{"formula": "Sc2ZrN2", "sg": "R-3m", "xc": "DFT-r2SCAN", "elastic stiffness C11 [GPa]": 325, "elastic stiffness C12 [GPa]": 75.4, "elastic stiffness C13 [GPa]": 50.4, "elastic stiffness C33 [GPa]": 253, "elastic stiffness C44 [GPa]": 21.9, "elastic stiffness C14 [GPa]": -9.4}
{"formula": "Ag3Au4Ga", "sg": "I4/mmm", "xc": "DFT-r2SCAN", "elastic stiffness C11 [GPa]": 143, "elastic stiffness C12 [GPa]": 108, "elastic stiffness C13 [GPa]": 116, "elastic stiffness C33 [GPa]": 146, "elastic stiffness C44 [GPa]": 41.3, "elastic stiffness C66 [GPa]": 16.7}